TlF-I (P4/nmm), sheet, 1 layer; rev-vdW-DF2; energy of cleavage: 0.2 J m⁻²
Pt3S2Se4 (C2/m), sheet, 2 layers; PET-OMAD-S+D3(BJ) (machine-learned potential); energy of cleavage: 1.1 J m⁻²